Simulation summary

DFT-r2SCAN gives ThScTe2 in P6_3/mmc, hexagonal a magnetic moment of 0.00 μB per formula unit.
DFT-r2SCAN predicts that Pt2NdB in P6_222, hexagonal (remark: 4f moments left out) has a total spin moment of 0.00 μB/formula unit.
DFT-r2SCAN gives Be9Cu8Zr2 in R-3m, rhombohedral a net magnetic moment of 0.00 μB per formula unit.
DFT-HSE06 gives CoCu2Br4 in I-42m, tetragonal (remark: other calculations of this phase find no net moment) a magnetic moment per formula unit of 3.00 μB.
DFT-r2SCAN predicts that HgCa2As2 in I4/mmm, tetragonal has a total spin moment per formula unit of 0.00 μB.
r2SCAN+rVV10 predicts that silicon difluoride in C2/m, monoclinic has a magnetic moment per formula unit of 0.00 μB.
r2SCAN+U gives PtNiLi2O4 in P2/m, monoclinic a magnetic moment of 0.00 μB per formula unit.
PBE+U predicts that AlCoLi2F7 in Imma, orthorhombic (remark: another spin order may be lower) has a total magnetic moment per formula unit of 3.00 μB.
DFT-r2SCAN predicts that AlPtIr4Sc2B2 in P4/mbm, tetragonal has a magnetic moment per formula unit of 0.00 μB.
DFT-r2SCAN predicts that ferric arsenate in I4_1md, tetragonal (remark: doubtful: the cell isn't fully relaxed; other calculations of this phase find no net moment) has a magnetic moment of 4.90 μB per formula unit.
DFT-r2SCAN gives Ta2ZrC3 in Immm, orthorhombic a total magnetic moment of 0.00 μB/formula unit.
PBE+D3 predicts that zinc chromite in Fd-3m, cubic (remark: in its own antiferromagnetic order) has a net magnetic moment of 0.00 μB/formula unit.
PBE+U predicts that Ni3K2Se4O12 in C2/m, monoclinic (remark: another spin order may be lower) has a magnetic moment per formula unit of 2.00 μB.
r2SCAN+U predicts that W3AlO8 in P-1, triclinic has a magnetic moment per formula unit of 0.00 μB.
r2SCAN+rVV10 gives Cd8Hg23GdPS31 in Cm, monoclinic (remark: the magnetic order is undecided) a magnetic moment per formula unit of 7.00 μB.
DFT-PBEsol gives Au2YSi2 in I4/mmm, tetragonal a magnetic moment of 0.00 μB per formula unit.
DFT-r2SCAN predicts that La2LuV3O12 in C2/c has a total spin moment of 0.00 μB per formula unit.
DFT-r2SCAN predicts that Na3O(NO2) in Amm2 has a total magnetic moment of 0.00 μB/formula unit.
DFT-r2SCAN predicts that BaVS3 in P21/c has a total spin moment of 1.0 μB per formula unit.
DFT-r2SCAN gives RuSc2Ge2 in P4/mbm, tetragonal a total spin moment of 0.00 μB/formula unit.
DFT-r2SCAN gives AlCo2Np in Fm-3m, cubic a magnetic moment of 1.41 μB/formula unit.
r2SCAN+rVV10 gives CdI2-type iron(II) bromide (remark: other calculations of this phase find no net moment) a magnetic moment of 4.00 μB/formula unit.
r2SCAN+rVV10 predicts that Cs3Te22 in I4/m, tetragonal has a total magnetic moment of 0.00 μB/formula unit.
DFT-PBEsol predicts that AgCrTe2 in R-3m (remark: other calculations of this phase find no net moment) has a net magnetic moment of 3.01 μB per formula unit.
DFT-r2SCAN gives PtCaSr2Ba in P4/mmm, tetragonal a magnetic moment of 0.29 μB/formula unit.
DFT-r2SCAN predicts that La2W2N5H in Amm2 has a net magnetic moment of 0.00 μB/formula unit.
DFT-PBEsol predicts that Y3FeIn5 in P-62m (remark: not the ground state) has a net magnetic moment of 1.46 μB/formula unit.
DFT-PBEsol gives Mn4Ir3PtSn4 in P-43m (remark: not the ground state) a net magnetic moment of 13.35 μB per formula unit.
DFT-r2SCAN predicts that FeMnLaP2 in I-4m2, tetragonal has a magnetic moment of 0.00 μB per formula unit.
r2SCAN+rVV10 predicts that NaAsS2 in P2_1/c, monoclinic has a net moment per formula unit of 0.00 μB.
optB86b-vdW gives tetragonal bismuth oxide bromide a net magnetic moment of 0.00 μB per formula unit.
DFT-r2SCAN gives Au4Mn2Li3 in C2/m (remark: another spin order may be lower) a net moment per formula unit of 8.46 μB.